First-principles data

At the HSE06 level, TlY2CsTe4 [#187] (ε_biax = +1.2% in the (0001) plane) shows a volume of 37.7 Å³ per atom.

According to HSE06, C migration by the interstitial mechanism in GaSb [F-43m] (zinc-blende, charge 0) has a migration barrier (in all three dimensions) of 0.48 eV.

According to MACE-MPA-0 (machine-learned potential), HfLa2MgO6 [#146] has a formation energy of -3.51 eV per atom.

At the r2SCAN level, GaSr2Ge [#11] shows an elastic constant (C46) of 3.6 GPa.

At the r2SCAN+rVV10 shifted to the HSE06 gap level, C12H12CuN8 [#2] shows a refractive index at 589 nm (at 36° from b) of 1.63, a refractive index at 589 nm (at 65° from b) of 1.98 and a refractive index at 589 nm (at 24° from c) of 2.22.

According to r2SCAN and r2SCAN+rVV10, Cd2MgSe2S [#36] has a largest Pockels coefficient of 2.44 pm/V, a largest n3r of 29.8 pm/V and a largest n3r over the permittivity along the field of 3.41 pm/V.

According to r2SCAN, PuBi2Na3S6 [#12] has an electron density of states mass of 6.9 m_e, an effective density of conduction states at 300 K of 4.5e+20 per cm³, a distance to the next conduction band of its spin of 0.01 eV, a hole density of states mass of 23 m_e, an effective density of valence states at 300 K of 2.8e+21 per cm³ and a distance to the next valence band of its spin of 0.20 eV.

At the r2SCAN+rVV10 level, KCs2I3 [#164] shows an electron density of states mass of 0.35 m_e, an effective density of conduction states at 300 K of 5.2e+18 per cm³, a distance to the next conduction band of 1.07 eV, a hole mass of 3.4 m_e, a hole density of states mass of 4.6 m_e and an effective density of valence states at 300 K of 2.5e+20 per cm³.

At the rev-vdW-DF2 level, a neutral Pd self-interstitial in Pd4MgAs2 [#1] (28-atom simulation cell) shows a density of states within about 0.4 eV of the Fermi level of 0.364 states/eV per atom.

According to r2SCAN, ordered MgZr0.5Ti0.5 [#99] has an interband ε2 (3 eV) of 15 and an interband ε2 (5 eV) of 4.1.

According to HSE06, MnCsIO6 [#149] has a computed least direct gap of 4.13 eV and a computed band gap with spin-orbit coupling of 4.07 eV.

At the r2SCAN level, Sn3Rh2Zr3 [#189] shows a formation energy of -0.69 eV per atom.

According to HSE06, dolomite (calcium magnesium dicarbonate) has a static dielectric constant of 7.4. In experiments on it, the static permittivity is 8 (dolomite).

According to r2SCAN, ordered Hf0.4Zr0.6Ge [#63] has a mean energy of a set of vacancies of 1.37 eV.

At the PET-OMat-S (machine-learned potential) level, Co3NbSi4 [#146] shows a lowest optical phonon at the zone centre (negative if imaginary) of 111.2 cm⁻¹.

According to r2SCAN+rVV10, AlSiBON glass (25.3 at.% Al, 8.6 at.% Si, 5.1 at.% B, 58 at.% O and 3.1 at.% N) (remark: a learned potential made the glass) has a density of 2.831 g/cm³, a Young's modulus of 119.715 GPa, a mean coordination of the cations of 4.203, a mean bond length of 1.735 Å and a formation energy of -2.935 eV/atom.

According to r2SCAN, Mg2Si3 [#58] has a formation energy of 0.32 eV per atom.

According to r2SCAN, MgSe2O7 [#2] has an electronic permittivity of 2.54, an ionic permittivity of 2.56, a refractive index of 1.59, a birefringence of 0.059, a reflectance below the gap of 0.053 and an electronic polarisability of 12.2 Å³ per formula unit.

According to r2SCAN + SOC, conduction-band electrons in Al2MgTe4 [#82] has a Seebeck coefficient at 300 K (doping 1e+18 per cm³) of -524 μV/K, a Seebeck coefficient at 300 K (doping 1e+19 per cm³) of -328 μV/K, a Seebeck coefficient at 300 K (doping 1e+20 per cm³) of -152 μV/K and a Seebeck coefficient at 300 K (doping 1e+21 per cm³) of -54 μV/K.

According to r2SCAN, Co-Fe-Y glass (27 at.% Fe and 15 at.% Y, balance Co) (remark: a learned potential made the glass) has a density of 7.371 g/cm³ and a formation energy of 0.023 eV/atom.

At the HSE06 level, FeSr2O2F2 [#139] (-1.2% uniaxial strain parallel to [110]) shows a lowest optical phonon at the zone centre (negative if imaginary) of 118.7 cm⁻¹.

According to r2SCAN, Pd12Cu3In [P4/mmm] has a volume of 14.6 Å³ per atom.

At the r2SCAN+rVV10 with HSE06 band edges level, Si on Al's site in Cs3Al2Sb3 [P21/m] (in the growth that favours it most) shows a formation energy with Fermi level in mid gap of 0.79 eV.

According to r2SCAN, HfMnCuS4 [#74] has a resistivity times mean free path along worst axis of 907 ×10⁻¹⁶ Ω m².

At the vdW-DF-C09 level, Pb2S3 [#148] shows a volume of 26.8 Å³ per atom.

At the r2SCAN level, Al3Pt2Si [#51] shows a density of 8.28 g/cm³, an energy above competing phases of 15 meV/atom, a cohesive energy of 5.35 eV/atom and a states at Fermi level of 0.35 per eV per atom.

According to r2SCAN+rVV10, MgTe (magnesium telluride) [#160] has a vibrational free energy (50 K) of 28 meV/atom, a vibrational free energy (100 K) of 22 meV/atom, a vibrational free energy (200 K) of -1 meV/atom, a vibrational free energy (298 K) of -36 meV/atom, a vibrational free energy (600 K) of -184 meV/atom and a vibrational free energy (1000 K) of -441 meV/atom.

According to r2SCAN+U+rVV10, NiPbRb2Br6 [#225] has a distance to the next valence band of its spin of 0.41 eV.

According to r2SCAN, the (111) surface of VO (vanadium(II) oxide) [#63] has a surface energy of 1.81 J/m².

According to r2SCAN, the (210) surface of CoPaGe [#62] (ISPIN = 1) has a surface energy of 1.40 J/m².

At the r2SCAN + SOC level, NaCl-type thulium monophosphide (remark: The undoped crystal's own electrons and holes change the coefficient by 10 μV/K or more up to 10²¹ per cm³ at 300 K, up to 10²¹ at 600 K and up to 10²¹ at 900 K, and the second set's often at heavier doping and lower temperature too. Those values, of which some even have their sign reversed, hang on the overlap, and on giving electrons and holes the same relaxation time. r2SCAN can close a real gap. In the DFT code and without spin-orbit coupling, HSE06 gives these bands no gap) shows a undoped Seebeck coefficient (300 K) of -5 μV/K, a undoped Seebeck coefficient (600 K) of -9 μV/K and a undoped Seebeck coefficient (900 K) of -13 μV/K.

At the HSE06 level, Mn2CoGa [F-43m] (remark: doubtful: the run may have ended in a false, metastable or unconverged electronic or spin state) shows a volume of 14.9 Å³ per atom.